compound & space group & case & method & remark & result \\
\hline
TiSnO4 & I41md & Al on Ti's site & r2SCAN with HSE06 band edges & further charges may be stable & photoluminescence linewidth at 300 K for recombination of a conduction-band electron with the defect in charge state 0 0.67 eV \\
SrMg3SiN4 & I41/a & Sr vacancy & r2SCAN with HSE06 band edges & further charges may be stable & photoluminescence linewidth at 300 K for recombination of a conduction-band electron with the defect in charge state -1 0.50 eV \\